First-principles data

crystal & space group & method & result \\
\hline
NaCu2PSe2S2 & Fmm2 & PET-OMAD-S (machine-learned potential) & conventional cell volume (Z = 4) 638.9 Å³; volume per atom 19.97 Å³ \\
VCrGe2 & Cmmm & r2SCAN meta-GGA & conventional cell volume 392.4 Å³; number of formula units Z 6; volume per atom 16.35 Å³ \\
V5W4S & Cmcm & GGA-PBEsol & unit cell volume (40 atoms) 558.8 Å³; volume per atom 13.97 Å³ \\
BeGa2O4 & P21/m & r2SCAN meta-GGA & cell volume V 157.2 Å³; number of formula units Z 2 \\
bismuth telluride (Bi2Te3) & R-3m & GFN1-xTB (tight binding) & unit-cell volume (hexagonal axes) 453.4 Å³; number of atoms in the cell 15; volume per atom 30.23 Å³ \\
Zr3Hf3Ge2Si & P-62m & r2SCAN+SOC & unit cell volume 176.7 Å³; number of formula units Z 1 \\
CdAlCl4 & P-1 & SCAN+rVV10 & unit cell volume 316.4 Å³; number of atoms in the cell 12 \\
SrCa3Mg6Ga2 & R3m & GGA-PBEsol & volume of the conventional unit cell (hexagonal axes) 930.1 Å³; number of formula units Z 3; volume per atom 25.84 Å³ \\
Ta3NbV2C6 & P4mm & GGA-PBEsol & conventional cell volume 124.0 Å³; number of atoms in the cell 12 \\
LiZnN & P4/nmm & DFT-LDA & volume of the conventional unit cell (Z = 2) 58.51 Å³ \\
InB3AsSb3 & Pmm2 & GGA-PBEsol & unit-cell volume (8 atoms) 170.0 Å³ \\
Zn2Sn2Bi3As & C2 & r2SCAN meta-GGA & unit-cell volume 513.0 Å³; number of formula units Z 2 \\
WMo2N3 & P-6m2 & MACE-MPA-0 (machine-learned potential) & volume of the conventional unit cell (Z = 2) 119.4 Å³; volume per atom 9.948 Å³ \\
Pb4SnSTe4 & R-3m & r2SCAN meta-GGA & cell volume (hexagonal axes) 977.1 Å³; number of formula units Z 3 \\
Cs2CdPbBr6 & P4/mmm & GGA-PBEsol & unit-cell volume 369.1 Å³; number of formula units Z 1; volume per atom 36.91 Å³ \\
Cd3ZnSe4 & Cmmm & PET-OMat-S (machine-learned potential) & unit cell volume 371.3 Å³; number of formula units Z 2 \\
ScNbBi2 & P-3m1 & r2SCAN+rVV10 & unit cell volume 103.0 Å³; number of atoms in the cell 4; volume per atom 25.74 Å³ \\
Sn9Pb3O16 & C222 & MACE-MPA-0 (machine-learned potential) & volume of the conventional unit cell 1028 Å³; number of formula units Z 2 \\
BaPtF5 & P-1 & r2SCAN meta-GGA & cell volume V (14 atoms) 219.4 Å³ \\
Li6AsP & P-6m2 & DFT-LDA & conventional cell volume 116.1 Å³; number of formula units Z 1 \\
Sc2TiN3 & P-3m1 & r2SCAN meta-GGA & volume of the unit cell (Z = 1) 64.24 Å³ \\
Ca3SnI8 & R-3m & r2SCAN+rVV10 & unit cell volume (hexagonal axes, 36 atoms) 1453 Å³; volume per atom 40.37 Å³ \\
Pt2Au & P-3m1 & revTPSS & unit cell volume 46.80 Å³; number of atoms in the cell 3 \\
Co5Si2 & R-3m & GGA-PBE & volume of the unit cell (hexagonal axes) 454.9 Å³; number of atoms in the cell 42 \\
CuMoS2 & F-43m & r2SCAN+rVV10 & unit cell volume 976.0 Å³; number of formula units Z 16; volume per atom 15.25 Å³ \\
Nb4S9 & P3m1 & r2SCAN+rVV10 & cell volume 298.5 Å³; number of atoms in the cell 13 \\
BaPbZr2O6 & I-42m & GGA-PBE & unit cell volume (20 atoms) 295.6 Å³ \\
Ca2Mg5Ag4 & Fmmm & r2SCAN meta-GGA & unit cell volume (44 atoms) 1034 Å³; volume per atom 23.49 Å³ \\
Al4CN2O & I-42m & MS2 & conventional cell volume (Z = 2) 173.6 Å³ \\
Mo4WRu3 & I4/mmm & SevenNet-l3i5 (machine-learned potential) & unit cell volume (Z = 2) 246.7 Å³ \\
FeZn3 & I4/mmm & PET-OMat-S (machine-learned potential) & unit cell volume 213.7 Å³; number of formula units Z 4 \\
InGaSeTe & R3m & PBE+D3(BJ) & cell volume V (hexagonal axes) 350.6 Å³; number of formula units Z 3; volume per atom 29.22 Å³ \\